Calculated properties

When GaB₃N₂As₂ [P3m1] is calculated with DFT-LDA, the volume of the conventional unit cell is 97.87 Å³, the number of atoms in the cell is 8 and the volume per atom is 12.23 Å³.

When Ti₃FeCo₂ [P4/mmm] is calculated with PET-OMat-S (machine-learned potential), the volume of the conventional unit cell is 78.64 Å³, the number of atoms in the cell is 6 and the volume per atom is 13.11 Å³.

We ran r2SCAN meta-GGA on TcZn₃In₈Sn₄P₁₆ [P4̄m2] and found that its volume of the conventional unit cell is 773.4 Å³, its number of atoms in the cell is 32 and its volume per atom is 24.17 Å³.

When Sc₂ZrNiCu₂Al₃ [Amm2] is calculated with HSE06 hybrid DFT, the volume of the conventional unit cell is 294.3 Å³ and the number of atoms in the cell is 18.

We ran DFT (PBEsol) on W₂Ti₃C₅ [R3̄m] and found that its volume of the conventional unit cell (hexagonal axes, Z = 3) is 301.2 Å³ and its volume per atom is 10.04 Å³.

We ran DFT-LDA on TaCuSn [P6₃/mmc] and found that its volume of the conventional unit cell is 97.23 Å³ and its number of atoms in the cell is 6.

We ran SevenNet-l3i5 (machine-learned potential) on Ag₂CuTaTe₄ [P4̄2m] and found that its volume of the conventional unit cell (Z = 1) is 260.1 Å³.

When AlB3P4 [Imm2] is calculated with GFN1-xTB (tight binding), the volume of the conventional unit cell (Z = 2) is 300.5 Å³.

When BiSb3O6 [Cm] is calculated with rev-vdW-DF2, the volume of the conventional unit cell (20 atoms) is 360.8 Å³.

When SrCaLa₂Ir [P4/mmm] is calculated with r2SCAN meta-GGA, the volume of the conventional unit cell is 190.0 Å³ and the number of formula units Z is 1.

We ran DFT (PBEsol) on GaAl₅N₆ [P6̄m2] and found that its volume of the conventional unit cell is 120.1 Å³ and its number of formula units Z is 1.

We ran r2SCAN meta-GGA on CsFe₂O₄ [P6̄2c] and found that its volume of the conventional unit cell (Z = 2) is 254.4 Å³.

When CuMgO₂ [P6̄m2] is calculated with DFT (PBEsol), the volume of the conventional unit cell is 43.24 Å³ and the number of atoms in the cell is 4.

When wurtzite AlN [P63mc] is calculated with r²SCANh, the volume of the conventional unit cell is 41.27 Å³, the number of formula units Z is 2 and the volume per atom is 10.32 Å³.

When AuNi₂InSn₄ [P3̄m1] is calculated with r2SCAN meta-GGA, the volume of the conventional unit cell is 165.4 Å³, the number of formula units Z is 1 and the volume per atom is 20.68 Å³.

We ran r²SCAN+U on NbV₃O₈ [Cmmm] and found that its volume of the conventional unit cell is 250.3 Å³ and its number of formula units Z is 2.

We ran DFT (PBE) on Ba₂Ca₃Co₂Sb₆ [Pbam] and found that its volume of the conventional unit cell (Z = 2) is 810.7 Å³.

When Ta₂WIr [Fm3̄m] is calculated with DFT (PBEsol), the volume of the conventional unit cell (16 atoms) is 258.3 Å³.

When SrGeF [R3̄m] is calculated with HISS, the volume of the conventional unit cell (hexagonal axes) is 373.2 Å³ and the number of atoms in the cell is 18.

We ran r²SCAN+rVV10 on LiGeI₃ [R3c] and found that its volume of the conventional unit cell (hexagonal axes, 30 atoms) is 968.4 Å³.

We ran HSE06 hybrid DFT on LiAgC₂ [P6̄m2] and found that its volume of the conventional unit cell is 67.77 Å³ and its number of formula units Z is 1.

When SrAg₂SnS₄ [I222] is calculated with DFT (PBEsol), the volume of the conventional unit cell is 368.9 Å³ and the number of atoms in the cell is 16.

When Ge2Bi2Te5 [Cm] is calculated with DFT (PBEsol), the volume of the conventional unit cell (18 atoms) is 563.5 Å³ and the volume per atom is 31.31 Å³.

When NaTa₇Sn₂C₆ [P3̄m1] is calculated with r2SCAN meta-GGA, the volume of the conventional unit cell (16 atoms) is 220.8 Å³.